Calculated properties

formula & symmetry & theory & result \\
\hline
GaAlSc6N2 & No. 225 & rMS-RPBEl & volume of the conventional unit cell 694.0 Å³; number of formula units Z 4 \\
Li2MgZn & Fm-3m & LAK & volume of the conventional unit cell 267.1 Å³; number of formula units Z 4 \\
NiCu5 & P4/mmm & RPBE & volume of the conventional unit cell 73.01 Å³; number of formula units Z 1 \\
TiZr2Pb3O9 & No. 38 & r²SCAN & volume of the conventional unit cell 418.6 Å³; number of atoms in the cell 30 \\
Bi3SbS2TeSe3 & No. 8 & optB88-vdW & volume of the conventional unit cell (Z = 2) 596.2 Å³ \\
TaZr2Co2N5 & No. 12 & r²SCAN & volume of the conventional unit cell (40 atoms) 442.0 Å³ \\
Mg4SiGe & No. 123 & r²SCAN0 & volume of the conventional unit cell 126.7 Å³; number of formula units Z 1 \\
Cd2I3Cl & R-3m & vdW-DF-cx & volume of the conventional unit cell (hexagonal axes) 1207 Å³; number of formula units Z 6 \\